monoclinic In₂Zn₃F₈ in C2/m was studied in r2SCAN+rVV10, where its bulk elastic modulus equals 23 GPa.
Within r²SCAN, TiTaGeC in P63mc is found to have a plasma energy of 5.24 eV, a √⟨v_F²⟩ of 5.53 ×10⁵ m/s, a product of resistivity and mean free path of 11.2 ×10⁻¹⁶ Ω m², a minimum plasma frequency of 3.92 eV, a Drude plasma energy (maximum over directions) of 5.79 eV and a product of bulk resistivity and mean free path (ρ_0λ) along the optimal axis of 9.41 ×10⁻¹⁶ Ω m².
Within HSE, orthorhombic RhBaH₃ in C222₁ is found to have a calculated band gap E_g of 1.45 eV.
cubic RuScAu₂O₆ in Pn3̄ was studied in r²SCAN, where its volume equals 11.5 Å³ per atom.
orthorhombic Co₄Ir₄Nb₃Ti in Imm2 was studied in r²SCAN, where its average distance from Ti to its 11 nearest neighbors equals 2.648 Å.
cubic ordered In₀.₈₇₅Al₀.₁₂₅Sb in F4̄3m was studied in r2SCAN+rVV10 and r2SCAN, where its electron Fröhlich coupling constant equals 0.031, its binding energy of the electron polaron equals 0.72 meV, its electron effective mass including polaronic renormalisation equals 0.024 mₑ, its hole polaron coupling constant (Froehlich alpha) equals 0.119 and its polaron binding energy E_p (holes) equals 2.8 meV.
Within GGA-PBEsol, hexagonal CdSe (strained +2.25% in shear between [11̄00] and [0001]) is found to have a lowest zone-center optical phonon frequency (negative if imaginary) of 32.97 cm⁻¹, a mean phonon thermal conductivity κ_ph at a temperature of 300 K of 7.152 W m⁻¹ K⁻¹, a c-axis component of the lattice thermal conductivity tensor at 300 K of 7.503 W m⁻¹ K⁻¹ and a Tr(κ_L)/3 at 300 K with zero isotopic mass variance of 7.333 W m⁻¹ K⁻¹. Experimentally, unstrained CdSe (hexagonal, point group 6mm, P63mc) has a thermal conductivity of 6.9 W/(m K) (single crystal, along c, 293 K). Experimentally, unstrained CdSe (wurtzite, P63mc) has a thermal conductivity of 0.09 W/(cm K) (300 K).
Within r2SCAN+rVV10, an Al(100) (Fm3̄m)/PtSn(101̄0) (P6₃/mmc) stack is found to have a W_sep of 1.84 J m⁻², a shortest distance across the interface of 2.45 Å and a V_CPD of -0.249 eV.
tetragonal AgBaO₂ in P4/mmm was studied in SevenNet-l3i5 (machine-learned potential), where its volume equals 17.6 Å³ per atom.
hauerite (MnS₂) in Pa3̄ (T = 300 K) was studied in r²SCAN, where its frequency ω at which the normalized cumulative κ_L reaches 50% equals 59 cm⁻¹ and its frequency ω at which the normalized cumulative κ_L reaches 90% equals 154 cm⁻¹.
YbOs2 in P63/mmc was studied in r²SCAN, where its Yb 5d partial density of states at the Fermi level per eV per Yb atom equals 0.28, its Yb 4f partial density of states at the Fermi level per eV per Yb atom equals 2.00 and its Os 5d partial density of states at the Fermi level per eV per Os atom equals 0.95.
Al₁₇.₄Hf₁₂Ti₆.₉O₆₃.₈ glass was studied in r2SCAN+rVV10 (remark: a learned potential made the glass; this method failed its lab check; its conductivities tend to be low), where its harmonic (Allen-Feldman) thermal conductivity at 100 K equals 0.387 W m⁻¹ K⁻¹, its harmonic (Allen-Feldman) thermal conductivity at 150 K equals 0.590 W m⁻¹ K⁻¹, its harmonic (Allen-Feldman) thermal conductivity at 200 K equals 0.751 W m⁻¹ K⁻¹, its harmonic (Allen-Feldman) thermal conductivity at 250 K equals 0.872 W m⁻¹ K⁻¹, its harmonic (Allen-Feldman) thermal conductivity at 400 K equals 1.08 W m⁻¹ K⁻¹ and its harmonic (Allen-Feldman) thermal conductivity at 500 K equals 1.15 W m⁻¹ K⁻¹.
Within r²SCAN, tetragonal SnPt₆Fe in P4/mmm is found to have a net magnetic moment μ of 0.00 μB per atom.
orthorhombic Ti₄SrN₆ in Cmcm was studied in r²SCAN, where its energy above the hull (EAH) equals 59 meV atom⁻¹, its atomisation energy per atom equals 6.09 eV/atom and its density ρ equals 4.98 g/cm^3.
Ti2Ir in Cmcm was studied in r²SCAN, where its calculated band-gap energy (incl. SOC) equals 0.00 eV.
Within r²SCAN, orthorhombic SnZnEu in Pnma is found to have a Eu 5d partial density of states at the Fermi level per eV per Eu atom of 0.33, a Eu 4f partial density of states at the Fermi level per eV per Eu atom of 0.28, a Zn 3d partial density of states at the Fermi level per eV per Zn atom of 0.005, a Sn 5s partial density of states at the Fermi level per eV per Sn atom of 0.009 and a Sn 5p partial density of states at the Fermi level per eV per Sn atom of 0.18.
Within HSE12s, monoclinic ordered Zn₀.₂₅Cd₀.₅Hg₀.₂₅S₀.₇₅Se₀.₂₅ in Pm is found to have a G_VRH of 20.77 GPa, a Hill-averaged Young's modulus of 55.91 GPa, a highest phonon frequency at q = 0 for the cell used in the calculation of 296.7 cm⁻¹, a Poisson's ratio from the Hill-averaged bulk and shear moduli of 0.346, an isotropic aggregate V_P of 3.985 km/s and a polycrystalline transverse sound velocity of 1.934 km/s.
monoclinic ordered CsGaTe₀.₅S₁.₅ in Cm was studied in r2SCAN+rVV10 shifted to the HSE06 gap, where its lowest photon energy with direct absorption coefficient α_dir ≥ 1 μm⁻¹ equals 3.65 eV, its calculated blueshift of the absorption onset from the bandgap equals 0.27 eV, its lowest photon energy with direct absorption coefficient α_dir ≥ 10 μm⁻¹ equals 3.86 eV, its α at 589 nm (direct transitions only) equals 0.00 per μm and its photovoltaic efficiency limit of a 0.5 μm film from direct optical transitions equals 0.6 %.
Within r²SCAN, rhombohedral Zn₂CuPd₄La in R3̄m is found to have an unscreened Drude plasma energy of 4.44 eV, a −Re(ε)/Im(ε) at a wavelength of 633 nm of 0.55, a solar absorptance at zero transmittance of 34 %, a daylight transmittance of a 10 nm film of 31 %, a bandwidth of hyperbolic dispersion of 0.00 eV and a mean imaginary part of the interband dielectric function from 800 to 2500 nm of 47.
cubic InScCs₂F₆ in Fm3̄m was studied in r²SCAN, where its volume equals 20.2 Å³ per atom.
rhombohedral NbSiC₂ in R3m was studied in SCAN, where its density of electronic states g(E) within roughly 0.2 eV on either side of the Fermi level equals 0.485 states/eV per atom and its avg. Fermi velocity v_F equals 3.269 10⁵ m/s.
rhombohedral TlLiNa₂Cl₆ in R3 was studied in r2SCAN+rVV10, where its volume equals 24.7 Å³ per atom.
Within GGA-PBEsol, tetragonal Au₂BaO₄ in I4₁/a (uniaxial [001] strain of -1.2%) is found to have a lowest zone-center optical phonon frequency (negative if imaginary) of 85.00 cm⁻¹, a relative permittivity ε_r (electronic contribution, averaged over directions) of 6.249 and a n_avg (long-wavelength limit, mean over directions) of 2.500.
triclinic Ti₂KBr₈ in P1̄ was studied in HSE, where its calculated band gap E_g equals 1.44 eV.